Crystal  Space group  Case  Theory  Remark  Result
CuNa2SiS4  I-4  -  r²SCAN  -  calculated minimum vertical gap between the valence and conduction bands 0.79 eV
RbK2Au3Sb2  R-3m  -  HSE06  -  calculated band-gap energy 1.38 eV
ZnIrZr4  I422  -  r²SCAN  -  electric field gradient V_zz at Zr -7.27 ×10²¹ V/m²; η_Q(Zr) 0.97; size of the Zr NMR quadrupolar coupling C_Q 30.9 MHz; max. NQR freq. (Zr) 8.22 MHz; electric field gradient V_zz at Zn -0.06 ×10²¹ V/m²; η_Q(Zn) 0.00
C4H4TlI3N2  P-1  -  N12  doubtful  average electron effective mass 2.23 m₀
Cu2CdGeTe2Se2  C2  Sb on Ge's site, in the growth that favours it most  r2SCAN+rVV10 with HSE06 band edges  -  defect formation energy E^f for a mid-gap Fermi level 1.00 eV
LiFeF6  R-3  -  r²SCAN  doubtful  average electron effective mass 4.95 m₀
ordered Sr0.75Ca0.25  Pm-3m  -  r²SCAN  -  electric field gradient V_zz at Sr 0.42 ×10²¹ V/m²; η_Q(Sr) 0.00; size of the Sr NMR quadrupolar coupling C_Q 3.10 MHz; max. NQR freq. (Sr) 0.516 MHz; electric field gradient V_zz at Ca 0.00 ×10²¹ V/m²
tetragonal BiOCl  -  point defect N_O  HSE06  -  (3+/2+) level relative to the valence band maximum 1.10 eV; (3+/2+) level's depth below the conduction band minimum 2.48 eV